Computed values

Compound & Space group & Method & Result \\
\hline
Sc2Co2Sn & No. 65 & r2SCAN & site-projected magnetic moment of Sc -0.20 μ_B; site-projected magnetic moment of Co 1.34 μ_B \\
SrIrCl6 & No. 12 & r²SCAN+rVV10 & site-projected magnetic moment of Ir 0.49 μ_B \\
FeNi3B2 & No. 42 & r2SCAN & site-projected magnetic moment of Fe 2.55 μ_B; site-projected magnetic moment of B -0.06 μ_B \\
KZnUTe3 & No. 11 & r²SCAN+rVV10 & site-projected magnetic moment of U 2.75 μ_B \\
Zr2CrB6 & No. 191 & r2SCAN & site-projected magnetic moment of Cr 2.36 μ_B \\
Sc6RuGa2 & No. 189 & r2SCAN & site-projected magnetic moment of Ga -0.05 μ_B \\
VPt9Al2 & No. 123 & r2SCAN & site-projected magnetic moment of V 1.32 μ_B \\
Ni2PtAl & No. 119 & r2SCAN & site-projected magnetic moment of Pt 0.11 μ_B \\
YCo3ZnB & P6/mmm & r2SCAN & site-projected magnetic moment of Co 0.98 μ_B; site-projected magnetic moment of Zn -0.03 μ_B; site-projected magnetic moment of B -0.07 μ_B \\
CrAs3 & No. 204 & r2SCAN & site-projected magnetic moment of Cr 2.77 μ_B; site-projected magnetic moment of As -0.04 μ_B \\
CaMg30TiO32 & No. 123 & r²SCAN+U & site-projected magnetic moment of Ti 1.33 μ_B \\
LiCm2RuO6 & No. 14 & r2SCAN & site-projected magnetic moment of curium 6.31 μ_B; site-projected magnetic moment of Ru -1.50 μ_B \\
AgRh(PO4)2 & No. 2 & r2SCAN & site-projected magnetic moment of Ag 0.47 μ_B; site-projected magnetic moment of Rh 0.46 μ_B \\
Fe5Pd & No. 65 & r2SCAN & site-projected magnetic moment of Pd 0.49 μ_B \\
CsCuAm2S4 & No. 63 & r²SCAN+rVV10 & site-projected magnetic moment of Cu -0.16 μ_B; site-projected magnetic moment of Am 5.94 μ_B \\
FeCoNi6 & No. 123 & r2SCAN & site-projected magnetic moment of Fe 3.17 μ_B; site-projected magnetic moment of Co 2.09 μ_B \\
CsCl-type VRu & - & r2SCAN & site-projected magnetic moment of V 0.93 μ_B; site-projected magnetic moment of Ru -0.21 μ_B \\
RbTl2TiCl6 & No. 2 & r²SCAN+U+rVV10 & site-projected magnetic moment of Ti 0.83 μ_B \\
Hf2TiCo2Pd2As4 & No. 6 & r2SCAN & site-projected magnetic moment of Ti -0.06 μ_B \\
Y6AmO12 & No. 148 & r2SCAN & site-projected magnetic moment of Am 3.27 μ_B \\
La2U2O7 & No. 227 & r²SCAN+U & site-projected magnetic moment of U 1.64 μ_B \\
KEuP3O9 & No. 188 & r2SCAN & site-projected magnetic moment of Eu 6.77 μ_B \\
Rb2NaCeF6 & I4/m & r²SCAN+U & site-projected magnetic moment of Ce 0.93 μ_B \\
C8H8Cl2CoN2S2 & No. 15 & r²SCAN+rVV10 & site-projected magnetic moment of Co 2.38 μ_B; site-projected magnetic moment of S 0.03 μ_B; site-projected magnetic moment of Cl 0.08 μ_B \\
Li4PbRhO6 & No. 5 & r2SCAN & site-projected magnetic moment of Rh 0.54 μ_B \\
Ti4CrTc5 & No. 123 & r2SCAN & site-projected magnetic moment of Cr -0.25 μ_B \\
Sc2Hf2Ag & No. 139 & r2SCAN & site-projected magnetic moment of Sc 0.22 μ_B; site-projected magnetic moment of Hf 0.16 μ_B \\
TiNiB3 & No. 63 & r2SCAN & site-projected magnetic moment of Ti 0.04 μ_B; site-projected magnetic moment of Ni 0.23 μ_B \\
Zr3Fe8Ga & No. 160 & r2SCAN & site-projected magnetic moment of Ga -0.10 μ_B \\
Li4MnPdO6 & C2 & r²SCAN+U & site-projected magnetic moment of Mn 2.63 μ_B \\
Sc5HfIn2 & Pbam & r2SCAN & site-projected magnetic moment of Hf 0.64 μ_B; site-projected magnetic moment of In -0.06 μ_B \\
C18H30Ni2O24Zn & No. 5 & r²SCAN+U+rVV10 & site-projected magnetic moment of Ni 1.73 μ_B \\